Simulation summary

At the r2SCAN with spin–orbit coupling level, MnTaVO6 in #163 shows a magnetic anisotropy constant of -0.18 MJ/m³ and a magnetic anisotropy energy of -0.11 meV per magnetic atom. According to r2SCAN+rVV10, In(101) (I4/mmm) on top of Re(10-11) (P63/mmc), lattice match 3 has a work of separation of 2.92 J/m², a shortest distance across of 2.81 Å and a contact potential of -1.17 eV. At the HSE level, the point defect V_Si in alpha-quartz silica in #154 (remark: v_Si(-4) may not be converged; shallow levels aren't counted) shows a lowest stable charge of -4 e. Experimentally, ThO2 (Fm-3m) has a formation enthalpy of -293.2 kcal/mol, or -4.238 eV/atom (face-centered cubic, 298 K). At the r²SCAN level, ThO2 in Fm-3m shows a formation energy of -4.19 eV per atom. At the Eliashberg theory (on r2SCAN's linear response, with PBEsol's spin-orbit correction) level, Hf5In in #65 shows a Sommerfeld coefficient γ in r2SCAN, with any correction for spin-orbit coupling of 36.87 mJ/(mol K²), a superconducting temperature by anisotropic Eliashberg theory in r2SCAN, with any correction for spin-orbit coupling of 8.0 K, an electron-phonon coupling λ of 1.01, a superconducting temperature by isotropic Eliashberg theory of 7.2 K, a spread of the superconducting gap over the Fermi surface in r2SCAN, with any correction for spin-orbit coupling of 57 % and a London penetration depth without defects of 91 nm. At the r²SCAN level, Y2Cu2O5 in #12 shows a computed least direct gap of 1.28 eV. According to r2SCAN+rVV10, C10H15Cl2CrO in P-1 has a nearest neighbours (H–C) of 1.09 Å, a nearest neighbours (C–C) of 1.40 Å, a nearest neighbours (Cr–O) of 1.57 Å and a nearest neighbours (Cr–Cl) of 2.22 Å. According to r²SCAN, Zn2SnS4 in I-42m has a highest phonon frequency of 375 cm-1, a highest longitudinal phonon frequency at gamma of 375 cm-1, a mean phonon frequency of 209 cm-1, a Debye temperature of the mean phonon frequency of 400 K, a widest phonon gap of 44 cm-1 and a zero point energy of 38.8 meV/atom. At the GGA-PBEsol level, Ni2SnPbO6 in #146 (remark: doubtful: two programs disagree under PBEsol) shows an energy of mixing from NiSnO3 and NiPbO3 in the R-3 structure of 65.57 meV/atom. According to N12, Au2GaS3 in Cc has a density of states within about 0.4 eV of the Fermi level of 0.308 states/eV per atom. According to r2SCAN with spin–orbit coupling, holes in LaCoAl4 in #51 (remark: The undoped crystal's own electrons and holes change the coefficient by 10 μV/K or more up to 10²⁰ per cm³ at 300 K, up to 10²¹ at 600 K and up to 10²¹ at 900 K, and the second set's often at heavier doping and lower temperature too. Those values, of which some even have their sign reversed, hang on the overlap, and on giving electrons and holes the same relaxation time. HSE06 gives these bands no gap) has a Seebeck coefficient at 900 K (doping 1e+18 per cm³) of -8 μV/K, a Seebeck coefficient at 900 K (doping 1e+19 per cm³) of -8 μV/K, a Seebeck coefficient at 900 K (doping 1e+20 per cm³) of -5 μV/K and a Seebeck coefficient at 900 K (doping 1e+21 per cm³) of 22 μV/K. At the HSE level, MgScGaO4 in #10 shows a volume of 11.2 Å³ per atom. At the r²SCAN level, Mn3Au5 in #123 shows an elastic constant (C11) of 138 GPa, an elastic constant (C12) of 126 GPa, an elastic constant (C13) of 114 GPa, an elastic constant (C33) of 182 GPa, an elastic constant (C44) of 60.6 GPa and an elastic constant (C66) of 84.0 GPa. At the r2SCAN with HSE06 band edges level, a La/6H-SiC(0001) Schottky junction (remark: this method failed its lab check) shows an electron barrier of 0.94 eV and a hole barrier of 1.97 eV. At the r²SCAN level, Ba2AlAtO6 in #225 shows a formation energy of -2.27 eV per atom. At the r2SCAN+D3(BJ) level, C5H10CdN4O4S2 in #19 (remark: doubtful) shows a hole mass (harmonic mean over directions) of 5.785 m_e.